Simulation summary

Ra2ThAu6 (P6/mmm) by r2SCAN with the coupling to phonons => r2SCAN Sommerfeld coefficient 25.75 mJ/(mol K²)
B2Ir3Pr (#191) by r2SCAN with the coupling to phonons => r2SCAN Sommerfeld coefficient 10.72 mJ/(mol K²)
PmZn3 (#194) by r2SCAN with the coupling to phonons => r2SCAN Sommerfeld coefficient 8.64 mJ/(mol K²)
OZn2Zr4 (#123) by r2SCAN with the coupling to phonons => r2SCAN Sommerfeld coefficient 11.87 mJ/(mol K²)